{"compound": "NbZnCu4", "space_group": "F-43m", "method": "PET-OMat-S (machine-learned potential)", "cell volume [Å³]": 320.8, "number of atoms in the cell": 24}
{"compound": "monoclinic KAg3ClF5", "space_group": "Pm, #6", "method": "PET-MAD-S 1.6 (machine-learned potential)", "cell volume (10 atoms) [Å³]": 180.2}
{"compound": "rhombohedral In2Al5As6Sb", "space_group": "R3m, #160", "method": "r2SCAN meta-GGA", "cell volume (hexagonal axes, Z = 3) [Å³]": 1060}
{"compound": "tetragonal intermetallic Fe5Sn7", "space_group": "I4mm, #107", "method": "r2SCAN meta-GGA", "cell volume [Å³]": 468.0, "number of atoms in the cell": 24}
{"compound": "Ba5O4", "space_group": "I4/m", "method": "MACE-MPA-0 (machine-learned potential)", "cell volume [Å³]": 465.8, "number of formula units Z": 2}
{"compound": "cubic BeCd3S4 (beryllium cadmium sulfide)", "space_group": "P-43m, #215", "method": "BLYP+D3(BJ)", "cell volume [Å³]": 174.2, "number of atoms in the cell": 8}
{"compound": "cubic hafnia", "method": "DFT (PBE)", "cell volume [Å³]": 132.1, "number of atoms in the cell": 12, "volume per atom [Å³]": 11.01}
{"compound": "monoclinic barium disulfide (BaS2)", "space_group": "C2/c, #15", "method": "WC", "cell volume (Z = 4) [Å³]": 342.3}
{"compound": "monoclinic CsCuH2 (cesium copper hydride)", "space_group": "C2/c, #15", "method": "r2SCAN meta-GGA", "cell volume [Å³]": 312.0, "number of formula units Z": 4, "volume per atom [Å³]": 19.50}
{"compound": "monoclinic GeB2O5", "space_group": "P2_1/c, #14", "method": "HSE06 hybrid DFT", "cell volume (Z = 4) [Å³]": 292.8}
{"compound": "tetragonal BaMg2As2 (barium magnesium arsenide)", "space_group": "I4/mmm, #139", "method": "PET-MAD-S 1.6 (machine-learned potential)", "cell volume (10 atoms) [Å³]": 259.8, "volume per atom [Å³]": 25.98}
{"compound": "rhombohedral Sc4InN5 (scandium indium nitride)", "space_group": "R-3m, #166", "method": "SevenNet-l3i5+D3(BJ) (machine-learned potential)", "cell volume (hexagonal axes) [Å³]": 345.4, "number of atoms in the cell": 30}